First-principles data

Formula & Symmetry & Functional & Result \\
\hline
GaSiIO6 & P312 & r2SCAN+rVV10 & volume of the unit cell (Z = 1) 89.52 Å³ \\
ScNiIr2B & P4/mbm & DFT (r2SCAN) & volume of the unit cell (Z = 4) 252.2 Å³ \\
GaAlN2 & P4/mmm & hybrid DFT (HSE06) & volume of the unit cell 35.22 Å³; number of formula units Z 1; volume per atom 8.804 Å³ \\
Cs4PtCN2 & C2/m & DFT (r2SCAN) & volume of the unit cell (16 atoms) 551.0 Å³ \\
Zr6Rh2Ag & I4/mcm & DFT (r2SCAN) & volume of the unit cell 727.2 Å³; number of atoms in the cell 36; volume per atom 20.20 Å³ \\
V3Mo3Ge2 & R32 & DFT-PBEsol & volume of the unit cell (hexagonal axes, Z = 3) 332.0 Å³ \\
BaHfP2 & C2/m & optB88-vdW & volume of the unit cell (Z = 2) 197.3 Å³ \\
TiRuO4 & Cmmm & PET-OMat-S (machine-learned potential) & volume of the unit cell (Z = 2) 129.7 Å³ \\
K2GeF2Cl4 & I4/mmm & SevenNet-l3i5 (machine-learned potential) & volume of the unit cell (Z = 2) 443.3 Å³; volume per atom 24.63 Å³ \\
Nb2SiO7 & F222 & r2SCAN+rVV10 & volume of the unit cell 573.2 Å³; number of atoms in the cell 40 \\
In2Se3 & C2/m & DFT (r2SCAN) & volume of the unit cell 550.6 Å³; number of atoms in the cell 20; volume per atom 27.53 Å³ \\
rock salt CdO & - & r2SCAN+D3(BJ) & volume of the unit cell 103.0 Å³; number of atoms in the cell 8 \\
Nb2MoB6 & R-3m & DFT (r2SCAN) & volume of the unit cell (hexagonal axes, Z = 3) 244.9 Å³ \\
NiCo2S4 & Fd-3m & DFT-PBEsol & volume of the unit cell 777.7 Å³; number of atoms in the cell 56; volume per atom 13.89 Å³ \\
CsRbNbCl4Br2 & I-4m2 & vdW-DF-cx & volume of the unit cell 519.2 Å³; number of atoms in the cell 18 \\
Pd2BC2 & I4/mmm & PET-OMat-S (machine-learned potential) & volume of the unit cell 113.2 Å³; number of atoms in the cell 10 \\